formula	symmetry	functional	remark	result
TaOs2In	Fm-3m	DFT-r2SCAN	-	conventional cell volume 259.5 Å³; number of formula units Z 4
BaV6O11	P63/mmc	PBE0	-	conventional cell volume 391.0 Å³; number of formula units Z 2
Al2In2NAsSb2	Fmm2	MACE-MPA-0 (machine-learned potential)	doubtful: it relaxed to a cell whose proportions differ from the given one's by over 8%	conventional cell volume (32 atoms) 788.3 Å³
LiBF4	I41/a	DFT-r2SCAN	-	conventional cell volume (Z = 4) 257.8 Å³
TiAlRu	Pmma	DFT-HSE06	-	conventional cell volume (Z = 8) 358.9 Å³
ZnCdBr4	P2221	DFT-r2SCAN	-	conventional cell volume 393.0 Å³; number of formula units Z 2
Hf2SnS6	C2/m	rVV10	-	conventional cell volume (Z = 2) 418.4 Å³
HfIrCoIn	Imm2	HISS	-	conventional cell volume (8 atoms) 131.2 Å³